DFT results

amorphous ZnO-SnO2-In2O3-Ga2O3 (molar ratio 38:35.4:15.2:11.4) / r²SCAN+rVV10 (remark: a learned potential made the glass; this method failed its lab check; its conductivities tend to be low) / Allen–Feldman κ at 100 K: 0.460 W/(m K) / Allen–Feldman κ at 150 K: 0.606 W/(m K) / Allen–Feldman κ at 200 K: 0.706 W/(m K) / Allen–Feldman κ at 250 K: 0.776 W/(m K) / Allen–Feldman κ at 400 K: 0.882 W/(m K) / Allen–Feldman κ at 500 K: 0.914 W/(m K)
Rb3NpV2Se6 (space group C2/m) / r²SCAN+rVV10 / g(EF): 0.58 per eV per atom
AuPd3Zn4 (space group P4/mmm) / r2SCAN / reflectance at 450 nm: 48 % / reflectance at 550 nm: 61 % / reflectance at 633 nm: 74 % / reflectance at 650 nm: 77 %
B6W (space group R-3m) / r2SCAN / formation energy: -0.04 eV per atom
BaF4Pb (space group P4/mmm) / HSE06 / effective mass of electrons: 0.52 mₑ
tetragonal ZnSnAs2(110) on cubic Ar(100), fit 3 / r²SCAN+rVV10 / interfacial work of separation: 0.0887 J/m2 / shortest nearest-neighbour distance across the interface: 3.55 angstrom / interface dipole: 0.145 eV
Cr6ScSi6 (space group P6/mmm) / r2SCAN / optical absorption per unit volume of a small spherical particle in water between 400 and 700 nm: 14 μm²/μm³ / optical absorption per unit volume of a small spherical particle in water between 700 and 1350 nm: 5.6 μm²/μm³
Ba2Sn (space group Fm-3m) / r2SCAN / distance to the convex hull: 44 meV atom⁻¹ / cohesive energy (E_coh): 3.17 eV per atom / calculated density: 4.37 g/cm³ / formation energy with SOC: -0.727 eV per atom
Ag2V (space group P6/mmm) / r2SCAN (remark: not the ground state; doubtful) / calculated density: 9.260 g/cm³ / average nearest-neighbour interatomic distance: 2.615 angstrom / unit-cell parameter a: 4.595 angstrom / c lattice constant: 2.615 angstrom / ⟨d⟩ from the Ag site to its 11 NNs: 2.812 angstrom
hexagonal BaS3Ti (space group P6_3/mmc) / r2SCAN / percentage lattice strain Δa/a at 1% volume dilatation: 0.36 / percentage change in lattice constant c for a volume change of 1%: 0.27
CaOS3Y2 (space group Cm) / r2SCAN / formation energy: -2.72 eV per atom
Cr2GeS6V (space group R3) / r2SCAN / stiffness coefficient c15: -7.1 GPa
ScRh2Zn (space group P4/mmm) / r2SCAN / reflectance at 450 nm: 42 % / reflectance at 550 nm: 50 % / reflectance at 633 nm: 53 % / reflectance at 650 nm: 54 %
Ba6F2NO3 (space group C2/m), La at the Ba position (site 2 of 2), 1 in 18 / r2SCAN / DOS near EF (about ±0.4 eV): 0.231 states/eV per atom
I6KMnSb (space group P312) / r²SCAN+U+rVV10 / 3p orbital population per K atom (occupied states): 6.0 / normalized first moment of the occupied K 3p projected density of states about the VBM: -13.03 eV / 3d orbital population per Mn atom (occupied states): 5.3 / normalized first moment of the occupied Mn 3d projected density of states about the VBM: -3.69 eV / 5s orbital population per Sb atom (occupied states): 2.0 / normalized first moment of the occupied Sb 5s projected density of states about the VBM: -7.91 eV
Y2MgPdO6 (space group P21/c), electrons / HSE06+SOC / thermopower at 900 K for a doping level of 1e+18 cm⁻³: -802 uV/K / thermopower at 900 K for a doping level of 1e+19 cm⁻³: -603 uV/K / thermopower at 900 K for a doping level of 1e+20 cm⁻³: -405 uV/K / thermopower at 900 K for a doping level of 1e+21 cm⁻³: -209 uV/K